Computed values

PET-OMat-S (machine-learned potential) gives Ir2PdAl3 [P4/mmm] a lowest zone-center optical phonon frequency (negative if imaginary) of 76.97 1/cm.
r²SCAN gives orthorhombic SnMgPbTe3 [Imm2] a lowest zone-center optical phonon frequency (negative if imaginary) of -38.71 1/cm.
r²SCAN predicts that rhombohedral InK2CsCl6 [R3] (+2% equibiaxial strain in (0001)) has a lowest zone-center optical phonon frequency (negative if imaginary) of 39.62 1/cm, a mean clamped-ion dielectric constant of 2.389, a polarization-averaged long-wavelength refractive index of 1.546 and a double refraction (n_e − n_o) of -0.009.
GGA-PBEsol predicts that Sc4Ru3Si [P4/mmm] has a lowest zone-center optical phonon frequency (negative if imaginary) of 80.10 1/cm.
GGA-PBEsol gives hexagonal KH [P63/mmc] a lowest zone-center optical phonon frequency (negative if imaginary) of 84.83 1/cm, a mean clamped-ion dielectric constant of 2.868, a polarization-averaged long-wavelength refractive index of 1.694 and a double refraction (n_e − n_o) of 0.007. Measurements on KH (cubic, Fm-3m) find a refractive index of 1.453 (at 589 nm).
r²SCAN predicts that Ga2SiTe [I-42d] (-1% uniaxial strain along [001]) has a lowest zone-center optical phonon frequency (negative if imaginary) of 64.63 1/cm.
GGA-PBEsol predicts that cubic AuFe4Nb [F-43m] (in the ZrFe4Au lattice) has a lowest zone-center optical phonon frequency (negative if imaginary) of 122.9 1/cm.
HSE gives cubic PbSe2 [Pa-3] a lowest zone-center optical phonon frequency (negative if imaginary) of 17.76 1/cm.
optPBE-vdW predicts that orthorhombic Pd2Ta [Immm] (+3.6% equibiaxial strain in (001)) has a lowest zone-center optical phonon frequency (negative if imaginary) of 93.18 1/cm.
HISS predicts that tetragonal WCaO4 [I41/a] (strained +3.38% in shear between [110] and [001]) has a lowest zone-center optical phonon frequency (negative if imaginary) of 84.63 1/cm.
GGA-PBEsol predicts that trigonal AuScS2 [P3m1] has a lowest zone-center optical phonon frequency (negative if imaginary) of -45.76 1/cm.
PET-MAD-S 1.6 (machine-learned potential) gives TaNbCuAl3 [R3m] a lowest zone-center optical phonon frequency (negative if imaginary) of 117.4 1/cm.
DFT-LDA predicts that monoclinic ordered InSe0.5S0.5 [P2/m] (remark: doubtful: it relaxed to a cell whose proportions differ from the given one's by over 8%) has a lowest zone-center optical phonon frequency (negative if imaginary) of 38.04 1/cm, a mean clamped-ion dielectric constant of 13.22 and a polarization-averaged long-wavelength refractive index of 3.636.
r²SCAN gives rhombohedral GaIn6Sb7 [R3m] (remark: metallic, and in good metals electrons carry most of the heat; the lattice part leaves out scattering by electrons, so may be too high) a lowest zone-center optical phonon frequency (negative if imaginary) of 21.20 1/cm, a Tr(κ_L)/3 at 300 K of 11.02 W m⁻¹ K⁻¹, a lattice thermal conductivity perpendicular to the c axis at 300 K of 11.60 W m⁻¹ K⁻¹, a c-axis lattice thermal conductivity at 300 K of 9.851 W m⁻¹ K⁻¹ and an average κ_L at 300 K (isotopically pure) of 11.08 W m⁻¹ K⁻¹.
r²SCAN gives thortveitite-type In2Si2O7 (+2% axial strain along [001] at fixed cross-section) a lowest zone-center optical phonon frequency (negative if imaginary) of 109.2 1/cm.
r²SCAN gives BeCdGe2Bi4 [I-4] a lowest zone-center optical phonon frequency (negative if imaginary) of 32.77 1/cm.